| Compound | Symmetry | Theory | Result |
|---|---|---|---|
| C1 N1 Zr2 | P4/mmm, #123 | MACE-MPA-0 (machine-learned potential) | cell volume 50.31 Å³; number of atoms in the cell 4 |
| C3 Ge5 | I-42m, #121 | DFT (PBEsol) | conventional cell volume (16 atoms) 228.4 Å³ |
| Cu2GaBi2 intermetallic | I4/mmm, #139 | DFT (r2SCAN) | volume of the unit cell (Z = 2) 213.4 Å³ |
| ZnPd2In intermetallic | Fm-3m, #225 | DFT (PBEsol) | unit cell volume (16 atoms) 247.7 Å³; volume per atom 15.48 Å³ |
| MgScInS4 (magnesium scandium indium sulfide) | Imma, #74 | DFT (PBEsol) | conventional cell volume (Z = 4) 600.5 Å³ |
| ullmannite-type IrSbSe | - | DFT (r2SCAN) | volume of the conventional unit cell (Z = 4) 241.7 Å³ |
| Ba2UMnO6 (barium uranium manganese oxide) | Fm-3m, #225 | MACE-MPA-0 (machine-learned potential) | volume of the unit cell (40 atoms) 630.4 Å³ |
| ErAl2Ge2 (erbium aluminum germanide) | P-3m1, #164 | DFT (PBEsol) | unit cell volume 101.7 Å³; number of formula units Z 1 |
| MoSi4C5 | P3m1 | hybrid DFT (HSE06) | cell volume V (10 atoms) 107.8 Å³; volume per atom 10.78 Å³ |
| Ti5Mg3 | Cmmm | hybrid DFT (HSE06) | volume of the unit cell (16 atoms) 294.0 Å³ |
| B1 TiC | - | DFT (PBE) | cell volume 81.50 Å³; number of atoms in the cell 8 |
| Mg4 S2 Te3 Zn1 | R3m, #160 | DFT (PBE) | unit cell volume (hexagonal axes) 858.6 Å³; number of formula units Z 3; volume per atom 28.62 Å³ |